First-principles data

[r2SCAN+rVV10] ScPt (110)/AlInP2 (112) [zincblende (110)] interface (remark: this method failed a lab check: work of separation): W_sep = 2.01 J/m²
[PET-OMAD-S (machine-learned potential)] La3Zr3Pd8 (R3, no. 146) (remark: without LO-TO splitting): highest-frequency Γ mode without LO–TO splitting = 178 cm^-1
[r2SCAN+rVV10 shifted to the HSE06 gap] Cs2PaSe3 (C2/m, no. 12): calculated optical absorption onset relative to Eg = 0.43 eV, direct absorption edge (α = 10 μm⁻¹) = 4.36 eV, direct absorption coefficient at 589 nm = 0.00 per μm, maximum theoretical PV efficiency for a 0.5-micrometer-thick absorber (direct absorption only) = 4.0 %
[r²SCAN] Y3NiPt2 (P21/m, no. 11): Vzz(Ni) = -2.86 ×10²¹ V/m², EFG asymmetry parameter η at the Ni site = 0.73, absolute value of the nuclear quadrupole coupling constant of nickel = 11.2 MHz, highest zero-field quadrupole resonance frequency of the Ni nuclei = 6.09 MHz
[r2SCAN shifted to the HSE06 gap + spin-orbit coupling] KRhTe2 (P-3m1, no. 164): calculated optical absorption onset relative to Eg = 0.74 eV, direct absorption edge (α = 10 μm⁻¹) = 1.65 eV, direct absorption coefficient at 589 nm = 53 per μm, maximum theoretical PV efficiency for a 0.5-micrometer-thick absorber (direct absorption only) = 10.9 %
[r²SCAN] GaAl2Sb3 (P3m1, no. 156), 8 GPa (remark: without LO-TO splitting): highest-frequency Γ mode without LO–TO splitting = 372 cm^-1
[r2SCAN with HSE06 band edges] chalcopyrite ZnGeAs2 (I-42d), Al on Zn's site, in the growth that favours it most (remark: further charges may be stable): formation energy for EF in the middle of the band gap = 0.38 eV
[PET-OMat-S (machine-learned potential)] Ta3W2Nb (P4/mmm, no. 123): frequency of the lowest Γ-point optical mode (negative values denote imaginary frequencies) = 63.59 cm^-1
[GGA-PBEsol] FeRuZn6 (Cmcm, no. 63) (remark: not the ground state): average distance from Fe to its 12 nearest neighbors = 2.642 Å
[optB86b-vdW] PbS (Cmcm): mass density = 7.67 g cm⁻³, E_compound − E_competing phases = 35 meV atom⁻¹ [experiment: PbS (rock salt, Fm-3m): density 7.6 g/cm³ (300 K)]
[GGA-PBEsol] InGa5P4As2 (P3m1) (remark: without LO-TO splitting): highest-frequency Γ mode without LO–TO splitting = 371 cm^-1
[r2SCAN+U+rVV10] Cu5V2O10 (P-1): formation energy = -1.41 eV atom⁻¹